Simulation summary

ordered Si0.5Sn0.5 (No. 186), -1.5% biaxial strain in the (0001) plane, other dimensions held by hybrid DFT (HSE06) -> lowest optical phonon frequency at Γ (imaginary shown as negative) 37.88 1/cm
ordered InP0.75Sb0.25 (No. 160) by DFT (r2SCAN) -> lowest optical phonon frequency at Γ (imaginary shown as negative) 33.22 1/cm
HfV2O6 (No. 12) by r2SCAN+U and HSE06 -> highest LO frequency of the IR-active modes 1060 1/cm
stannite Cu2CdGeTe4, Ca substituting for Cd, 1 in 4 by DFT (r2SCAN) -> cell parameter a 6.254 Å, c lattice constant 11.92 Å, average distance from the dopant site to its 4 nearest neighbors 2.999 Å, change in average atomic volume 1.621 %
Cs2TcBr4Cl2 (No. 12) by r2SCAN+rVV10 shifted to the HSE06 gap -> refractive index extrapolated to infinite wavelength 2.00, clamped-ion dielectric permittivity ε(∞) 4.00, index of refraction at 589 nm 2.12, birefringence in the long-wavelength limit 0.104, double refraction for 589 nm light 0.151, Abbe's number 8.7
melt-quenched amorphous ITZO (Sn:Zn:In = 75:14:11) by r2SCAN+rVV10 (remark: a learned potential made the glass) -> density (d) 6.588 g/cm3, Young's modulus E 127.269 GPa, mean cation coordination number 5.671, mean bond length ⟨d⟩ 2.068 Å, formation energy -1.741 eV per atom
Ti4NbN4 (No. 87) by DFT (r2SCAN) -> shear modulus 154 GPa, elastic modulus 388 GPa
lead zirconate (No. 38), electron transport by HSE06 + SOC -> thermopower S with 1e+18 carriers/cm³ at 900 K -579 uV/K, thermopower S with 1e+19 carriers/cm³ at 900 K -382 uV/K, thermopower S with 1e+20 carriers/cm³ at 900 K -194 uV/K, thermopower S with 1e+21 carriers/cm³ at 900 K -68 uV/K
La438 (No. 139), at 300 K by r2SCAN+U -> lattice thermal conductivity κL 4.9 W/(m·K), lattice thermal conductivity without isotope scattering 4.9 W/(m·K), phonon thermal conductivity for a grain size of 100 nm 3.8 W/(m·K), phononic thermal diffusivity 1.9 mm²/s, heat capacity at constant volume (Cv) 2.56 MJ/(m³ K), anharmonic phonon linewidth as a percentage of phonon frequency (weighted by heat capacity) 3.2
TaMo3Se6Te2 (No. 187) by OFR2 -> N(E) within ~0.4 eV of EF 0.267 states/eV per atom
ScZr2 (No. 15) by DFT (r2SCAN) -> magnitude of the Zr quadrupole coupling constant 21.6 MHz, highest zero-field quadrupole resonance frequency of the Zr nuclei 6.46 MHz
KFe2S3 (Cmcm) by DFT (r2SCAN) -> S a-axis RMS displacement at 298 K 0.145 Å, rms displacement u_rms of S along [010] at T = 298 K 0.170 Å, root-mean-square displacement of sulfur along the c axis at 298 K 0.122 Å
Cu2FeSiSe4 (No. 121) by DFT (r2SCAN) -> 11 component of the elastic stiffness tensor in Voigt notation 96.0 GPa, 12 component of the elastic stiffness tensor in Voigt notation 64.3 GPa, 13 component of the elastic stiffness tensor in Voigt notation 57.7 GPa, 33 component of the elastic stiffness tensor in Voigt notation 93.8 GPa, 44 component of the elastic stiffness tensor in Voigt notation 38.4 GPa, 66 component of the elastic stiffness tensor in Voigt notation 43.1 GPa
C14H19BrO4 (No. 4) by hybrid DFT (HSE06) -> calculated minimum vertical gap between the valence and conduction bands 5.22 eV, calculated energy gap including spin-orbit interaction 5.20 eV
ZnAu2O4 (No. 141) by DFT (r2SCAN) -> pressure coefficient of the band gap dE_g/dP -24.8 meV/GPa, calculated hydrostatic deformation potential of the gap (dE_g/dlnV) 1.47 eV, calculated direct band gap deformation potential ∂Eg,dir/∂ln V -0.24 eV, bulk modulus −V(∂P/∂V) 59.5 GPa
ordered Ge0.5Si0.5S2 (No. 82), H at an interstitial site, in the growth that favours it most by r2SCAN with HSE06 band edges (remark: further charges may be stable) -> defect formation energy E^f for a mid-gap Fermi level 1.29 eV
ilmenite cobalt titanate, neutral Co vacancy, Co-rich by r2SCAN+U -> energy of formation 3.88 eV
germanium ditelluride (No. 60), +6.75% shear strain between [100] and [001] by DFT (r2SCAN) -> lowest optical phonon frequency at Γ (imaginary shown as negative) -34.52 1/cm
NbGaSi (No. 63) by DFT (r2SCAN) -> plasma energy 3.33 eV, Fermi-surface rms average of vF 5.51 ×10⁵ m/s, figure of merit ρ0λ 25.2 ×10⁻¹⁶ Ω m², lowest plasma frequency ωp 2.58 eV, largest principal plasma frequency 4.16 eV, best-axis ρλ 16.6 ×10⁻¹⁶ Ω m²
SnGeS3 (No. 148) by rVV10 -> theoretical density 4.017 g/cm3, avg. NN distance rNN 2.506 Å, cell parameter a 6.405 Å, c lattice constant 20.07 Å, average S-site bond length (3 nearest neighbors) 2.547 Å [measured: SnGeS3 (monoclinic, P21/c): density 3.879 g/cm³ (calculated from X-ray cell)]
Fm-3m Cu(111) on I41/amd ScPO4(100) by r2SCAN+rVV10 with HSE06 band edges (remark: this method failed a lab check: a barrier's change between two metals on one substrate) -> Schottky barrier to the conduction band 2.09 eV, Schottky barrier to the valence band 4.62 eV
OsSbAs (No. 31) by DFT (r2SCAN) -> CBM effective mass 0.75 mₑ
Sc2Ni9Al (No. 123) by DFT (r2SCAN) -> d(log moment)/d(log volume) 1.12, bulk modulus −V(∂P/∂V) 173 GPa
Sc3CrFe8 (No. 160) by DFT (r2SCAN) -> E_f -0.09 eV per atom
Ba3SrAu3 (No. 11) by DFT (r2SCAN) -> number of electrons in occupied 5p states per Ba atom 6.0, barycentre of the filled part of the Ba 5p band referenced to the Fermi energy -14.45 eV, number of electrons in occupied 5d states per Au atom 9.9, barycentre of the filled part of the Au 5d band referenced to the Fermi energy -4.77 eV
Tl2HgSnSe4 (I-42m) by G₀W₀@HSE06 with spin-orbit coupling -> E_inv (G0W0, negative for inverted bands) 2.44 eV, class margin from G₀W₀ quasiparticle energies 2.44 eV
TiNi2Cu (P4/mmm) by TM -> N(E) within ~0.4 eV of EF 0.519 states/eV per atom
A-site-ordered BaYMn2O6 (No. 12) by r2SCAN+U -> number of electrons in occupied 5p states per Ba atom 5.9, barycentre of the filled part of the Ba 5p band referenced to the Fermi energy -11.16 eV, number of electrons in occupied 4d states per Y atom 1.1, barycentre of the filled part of the Y 4d band referenced to the Fermi energy -3.81 eV, number of electrons in occupied 3d states per Mn atom 4.9, barycentre of the filled part of the Mn 3d band referenced to the Fermi energy -4.44 eV
bcc Na (110)/orthorhombic YAlO3 (100) interface by r2SCAN+rVV10 (remark: this method failed a lab check: work of separation) -> work of separation 0.70 J/m^2
vanadium dioxide(B) by r2SCAN+U -> K/μ 2.84, longitudinal acoustic velocity 8.06 km/s, transverse speed of sound 3.95 km/s, mean sound velocity vm 4.43 km/s, Debye temperature TD 587 K, glass limit of κ_lat 1.8 W/(m·K) [measured: VO2 (semiconducting (low-temperature), P21/c): Debye temperature 750 K (150 to 300 K, calorimetric, heat capacity)]
čejkaite (sodium uranyl tricarbonate) (No. 9) by DFT (r2SCAN) (remark: signs depend on the cell's orientation) -> piezoelectric modulus d31 -2.4 pC/N, piezoelectric modulus d32 1.6 pC/N, piezoelectric modulus d33 -0.5 pC/N, piezoelectric modulus d35 -1.6 pC/N
RbYMnTe3 (No. 63) by r2SCAN+rVV10 -> Mn-projected spin moment magnitude from a calculation with spin-orbit coupling 4.25 Bohr magnetons